First-principles data

When NaCuBr4 [P21/c] is calculated with r2SCAN+rVV10, the mean Bader charge (Na) is 0.87 e, the mean Bader charge (Cu) is 0.80 e and the mean Bader charge (Br) is -0.42 e.
We ran r2SCAN+U on Bi₂NiO₆ [P4₂/mnm] and found that its field gradient Vzz (Bi) is -13.6 ×10²¹ V/m², its field gradient's asymmetry (Bi) is 0.74, its quadrupole coupling size (Bi) is 139 MHz, its highest NQR line (Bi) is 22.1 MHz, its field gradient Vzz (Ni) is -0.95 ×10²¹ V/m² and its field gradient's asymmetry (Ni) is 0.63.
When a neutral vacant I site (Va_I) in a sheet of Mg₂MnI₆ (simulation box of 36 atoms) is calculated with PBEsol, the work function is 3.67 eV.
When Co₄Ta₂O₉ [P3̄c1] is calculated with r2SCAN+U, the net moment is 0.00 μB per atom.